Computed values

Ag$_4$CuDyMg$_4$ (P4mm)
functional: a learned potential, Reuss's bound at 300 K, on a structure that the potential relaxed and DFT didn't
Reuss bulk modulus at room temperature from a machine-learning interatomic potential: 60.6 GPa

Br$_2$La$_2$Si (P2$_1$/m)
functional: r²SCAN+rVV10
E$_{form}$: -1.6 eV per atom

YAgAl (P-62m)
functional: r2SCAN
ρ$_{calc}$: 5.82 g cm⁻³
energy above the lowest-energy combination of other phases: 23 meV per atom
cohesion energy: 3.97 eV per atom
density of states at the Fermi level: 0.57 per eV per atom

CuSbSe$_2$ (Cmc2$_1$)
functional: r²SCAN+rVV10
net magnetic moment μ: 0.0 μB per atom

C$_3$OsW$_4$ (R-3m)
functional: r2SCAN
E$_{form}$: 0.0 eV per atom

NbS$_2$Sb (R-3m)
functional: LDA
ρ$_{calc}$: 5.80 g cm⁻³
density of states at the Fermi level: 0.47 per eV per atom

AsO$_8$Sc$_2$V (I-4m2)
functional: HSE06
calculated electronic band gap: 4.8 eV

GeO$_3$Rb$_2$Sn (R3m)
functional: the Wannier-Mott model (on r²SCAN's masses and permittivity)
a$_{exc}$ (Wannier-Mott): 14.1 angstrom
exciton binding energy E$_b$ (Wannier–Mott model): 0.120 eV

Li$_2$Na$_5$O$_{16}$P$_5$ (Cc)
functional: r²SCAN+rVV10
calculated minimum vertical gap between the valence and conduction bands: 5.40 eV

PtSnTe (P213), start: HSE06
functional: GW (G0W0 from HSE06)
calculated electronic band gap: 0.4 eV

YPoCl (Pmmn)
functional: r²SCAN+rVV10
net magnetic moment μ: 0.0 μB per atom

BMnO$_4$V (Pnma)
functional: r2SCAN
remark: the magnetic order is undecided
maximum magnetic moment on an individual atom: 4.09 Bohr magnetons
J$_s$: 0.00 T
magnetic energy difference ΔE = E$_{other}$ − E$_{FM}$ (lowest-energy other order): -35 meV per magnetic atom